Simulation summary

When Ti3FeO6 in Cmc21 is calculated with PBEsol+SOC, the largest local spin magnetic moment μ_spin is 2.883 μ_B and the highest atom-resolved orbital moment mL in absolute value is 0.067 μ_B. We ran DD-RSH-CAM on Li_Zn in As1 P1 Sn1 Zn1 in I2_12_12_1, No. 24 and found that its (0/-1) defect level above the top of the valence band is 0.02 eV and its (0/-1) defect level below the bottom of the conduction band is 1.19 eV. We ran DFT-r2SCAN on Bi2Cu(SeO3)4 in P21/c and found that its NN Se–O separation is 1.69 angstrom, its NN Cu–O separation is 1.92 angstrom and its NN Bi–O separation is 2.27 angstrom. When ordered GeTe0.5Se0.5 in Pmc2_1, No. 26 is calculated with r2SCAN+rVV10, the cell volume per atom is 25.4 Å^3/atom.